Crystal, Space group, Functional, Cell volume [Å³], Number of atoms in the cell
ordered Al0.75Ga0.25As, P-43m, PBEsol, 183.0, 8